DFT results

When a (10-10) slab of Al2W (P6_422, No. 181) (W termination above 2 Al and, on the other side, 2 Al termination above Al) is calculated with DFT-r2SCAN, the tensile surface stress averaged over both faces and all in-plane directions is 2.3 N/m.